Compound  Space group  Functional  Result
orthorhombic ScAgZnSn  Pmmm, #47  r²SCAN  cell volume V 76.67 Å³; number of atoms in the cell 4; volume per atom 19.17 Å³
DyMn2CP  Cmcm  PBE  cell volume V (Z = 4) 260.8 Å³
rhombohedral AlGeTe  R-3m, #166  r²SCAN  cell volume V (hexagonal axes, 18 atoms) 523.4 Å³
cubic Nb6RhPt  Pm-3, #200  HSE06  cell volume V (8 atoms) 135.1 Å³; volume per atom 16.89 Å³
rhombohedral ErSiO  R-3m, #166  r²SCAN+rVV10  cell volume V (hexagonal axes, 18 atoms) 297.2 Å³
rhombohedral MgCdTi2O6  R3, #146  r²SCAN  cell volume V (hexagonal axes) 326.4 Å³; number of atoms in the cell 30
trigonal HfTiSn3S5Se5  P3m1, #156  MACE-MPA-0+D3(BJ) (machine-learned potential)  cell volume V (15 atoms) 343.0 Å³
Ba2Pd6PtSb  C2/m  r²SCAN  cell volume V (20 atoms) 456.4 Å³
HfZrMoTe6  P3m1  rev-vdW-DF2  cell volume V (9 atoms) 261.0 Å³
K2CdZnF6  Fm-3m  optB88-vdW  cell volume V 617.1 Å³; number of formula units Z 4
tetragonal SbGaO3  P4mm, #99  HSE06+D3  cell volume V 60.93 Å³; number of formula units Z 1
Zn15SnTa8N24  P1  HSE06  cell volume V (48 atoms) 621.6 Å³; volume per atom 12.95 Å³
cubic ReO3  Pm-3m  PET-OMAD-S (machine-learned potential)  cell volume V (Z = 1) 52.65 Å³; volume per atom 13.16 Å³
orthorhombic SrLaRh  Cmcm, #63  r²SCAN+rVV10  cell volume V 388.4 Å³; number of formula units Z 4
monoclinic Mg2SiGeO6  C2/m, #12  rigid-ion Morse (force field)  cell volume V 181.0 Å³; number of formula units Z 2
Hg2MgTe3  P3m1  PBE+D3(BJ)  cell volume V 205.7 Å³; number of formula units Z 1
CoCu  P3m1  MACE-MPA-0 (machine-learned potential)  cell volume V 45.70 Å³; number of formula units Z 2; volume per atom 11.42 Å³
orthorhombic V3(BO3)2  Pnnm, #58  r²SCAN  cell volume V (Z = 2) 215.8 Å³
tetragonal strontium titanate  I4/m, #87  PBEsol  cell volume V 554.6 Å³; number of atoms in the cell 40
monoclinic Fr4Mg2Se3S  Cm, #8  r²SCAN  cell volume V (20 atoms) 764.1 Å³; volume per atom 38.20 Å³
tetragonal Au5Pt3  P4/mmm, #123  PBEsol  cell volume V 129.6 Å³; number of formula units Z 1
rhombohedral MgVN2  R-3m, #166  PBEsol  cell volume V (hexagonal axes) 108.1 Å³; number of atoms in the cell 12
orthorhombic Pt2NbGe  Pmma, #51  r²SCAN  cell volume V (8 atoms) 132.7 Å³; volume per atom 16.59 Å³
tetragonal CaTeSe2  P4mm, #99  PET-OMat-S (machine-learned potential)  cell volume V (Z = 1) 111.9 Å³